First-principles data

monoclinic HfSSe (Cm), sheet, 1L by PET-OMat-S+D3(BJ) (machine-learned potential) -> cleaving energy 0.40 J/m²